First-principles data

intermetallic TiAuAl in P63/mmc, #194 by r2SCAN -> net magnetization 0.0 μB/atom